Computed values

GGA-PBEsol run on GaAl3Sb3As [Pmm2], -1.5% biaxial strain in the (100) plane finished: lowest ω_opt(Γ) (< 0 if imaginary) = 54.33 cm⁻¹